First-principles data

G0W0@r2SCAN, with spin-orbit coupling where it matters, at 300 K gives monoclinic ordered CdSb0.5As1.5 [C2] (start: r²SCAN, carriers: holes) a density-of-states mass of the holes by G0W0 of 0.30 mₑ. G0W0@r2SCAN, with spin-orbit coupling where it matters, at 300 K gives Zr3GeO8 [I-42m] a density-of-states mass of the holes by G0W0 of 3.62 mₑ.